europium(II) thiocyanate in C2/c, #15
functional: r²SCAN
magnetic moment per formula unit: 7.0 μB

HgNi2Tb6 in Immm, #71
functional: r²SCAN
remark: 4f moments left out
magnetic moment per formula unit: 0.00 μB

Mn2BaNAs in I4mm, #107
functional: optB86b-vdW+SOC
remark: another spin order may be lower
magnetic moment per formula unit: 2.60 μB

BiMn2 in P4/nmm, #129
functional: optB88-vdW+SOC
remark: not the ground state
magnetic moment per formula unit: 7.14 μB

Ba7O4I6 in C2/m, #12
functional: r2SCAN+rVV10
magnetic moment per formula unit: 0.00 μB

NdCsS2 in R-3m, #166
functional: HLE17
remark: other calculations of this phase find no net moment
magnetic moment per formula unit: 3.0 μB

Li2MgF4 in Pbam
functional: r²SCAN
magnetic moment per formula unit: 0.00 μB

TaO4Cl in C2, #5
functional: r2SCAN+rVV10
magnetic moment per formula unit: 0.00 μB

MoWCl6 in P-31c, #163
functional: r2SCAN+U+rVV10
magnetic moment per formula unit: 0.00 μB

zircon-type terbium orthoarsenate
functional: r2SCAN+rVV10
remark: 4f moments left out
magnetic moment per formula unit: 0.00 μB

HfTi2PbO6 in R32, #155
functional: PBE
remark: another spin order may be lower
magnetic moment per formula unit: 1.67 μB

ScHf7Os8 in P4/mmm
functional: r²SCAN
magnetic moment per formula unit: 0.00 μB